Simulation summary

Y$_{4}$Ga$_{2}$O in Cmce (temperature: 300) was studied in Boltzmann equation in the hybrid HSE06, where its HSE06-BTE average phonon linewidth normalized by frequency at 300 K equals 28.86 %.